Simulation summary

* Al in place of Si at the interface of Er3Si5(0001) on Si(111), 0.65×10¹⁴ per cm²: r2SCAN (remark: an idealized interface; this method failed its lab check) dopant-induced shift of the electron Schottky barrier 0.11 eV
* Se in place of Ge or Si at the interface of PtSi(110) on Si0.5Ge0.5(111), 0.63×10¹⁴ per cm²: r2SCAN (remark: the Fermi level reaches a band edge; an idealized interface; this method failed its lab check) dopant-induced shift of the electron Schottky barrier -0.01 eV
* P_Si substitutional impurity at the TiSi(111)∥Si(001) interface, 0.56×10¹⁴ per cm²: r2SCAN (remark: an idealized interface; this method failed its lab check) dopant-induced shift of the electron Schottky barrier 0.00 eV
* carbon substituting for nitrogen at the Pd(001)/GaN(0001) interface, 0.71×10¹⁴ per cm²: r2SCAN (remark: an idealized interface; this method failed its lab check on Si and Ge) dopant-induced shift of the electron Schottky barrier -0.01 eV
* Sb_Si substitutional impurity at the ZrSi(001)∥Si(111) interface, 1.95×10¹⁴ per cm²: r2SCAN (remark: the Fermi level reaches a band edge; an idealized interface; this method failed its lab check) dopant-induced shift of the electron Schottky barrier -0.16 eV
* NiGe(212)/Ge(001), F interstitial at the interface, 1.55×10¹⁴ per cm²: HSE06 (remark: another sort of site lies lower; a coarse k-mesh; an idealized interface; the same calculation in r2SCAN failed its lab check) dopant-induced shift of the electron Schottky barrier 0.03 eV